Simulation summary

CaGe2YZn2 (P-3m1), on the lattice of CaYCu2Ge2 / HSEsol / lowest optical phonon frequency at Γ (imaginary shown as negative): 61.15 cm-1